Calculated properties

AlB2-type LuB2 (space group P6/mmm) by DFT (PBEsol) -> density of electronic states g(E) within roughly 0.4 eV on either side of the Fermi level 0.291 states/eV per atom, G_VRH 185.9 GPa, polycrystalline Young's modulus (Hill) 419.4 GPa, single-crystal elastic constant C11 453.3 GPa, single-crystal elastic constant C12 50.86 GPa, single-crystal elastic constant C13 78.93 GPa
graphite (C) (space group P63/mmc), +0.5% biaxial strain in the (0001) plane by rev-vdW-DF2 -> lattice parameter along the a axis 2.481 angstrom, c 6.626 angstrom, density ρ 2.259 g cm⁻³, average nearest-neighbor distance ⟨d_NN⟩ 1.432 angstrom, shortest C–neighbor distance in the first coordination shell 1.432 angstrom, maximum first-shell bond length around carbon 1.432 angstrom [lab value: unstrained C (hexagonal diamond (lonsdaleite, 2H), P63/mmc): density 3.52 g/cm³ (theoretical density from lattice constants); unstrained C (hexagonal, P63/mmc): a = 2.46, c = 6.71 Å]
LaIn3Te4 (space group #221) by r2SCAN+rVV10 -> computed band-gap energy 0.00 eV
VRuOsGa (space group F-43m) by r2SCAN meta-GGA -> ΔE_f -0.44 eV/atom
K2PdTe2 (space group #71) by G0W0 from r2SCAN (with r2SCAN's spin-orbit coupling added) -> computed direct bandgap E_g,dir (G0W0 with SOC) 2.11 eV, smallest vertical gap minus band gap by single-shot GW including spin-orbit effects 0.79 eV
In2Te (space group P-3m1) by r2SCAN+rVV10 -> density ρ 6.56 g cm⁻³, energy above the lowest-energy combination of other phases 24 meV atom⁻¹, atomisation energy per atom 2.87 eV/atom, DOS(E_F) 0.32 per eV per atom [lab value: In2Te (phase not stated): density 6.47 g/cm³]
SbAsF6 (space group #43) by DFT (PBEsol) -> density ρ 3.84 g cm⁻³
antifluorite rubidium sulphide by DFT (PBE) -> G_VRH 7.54 GPa, polycrystalline Young's modulus (Hill) 19.50 GPa, single-crystal elastic constant C11 29.20 GPa, single-crystal elastic constant C12 8.94 GPa, single-crystal elastic constant C44 6.18 GPa